Calculated properties

crystal; symmetry; method; result
orthorhombic Rb8Sb2Se; Immm, #71; HSE06 hybrid DFT; "calculated least direct gap 1.05 eV; calculated band gap with spin-orbit coupling 0.87 eV; calculated least direct gap with spin-orbit coupling 0.96 eV"
triclinic TlP15; P-1, #2; r2SCAN+rVV10; "calculated least direct gap 1.52 eV; calculated band gap with spin-orbit coupling 1.38 eV"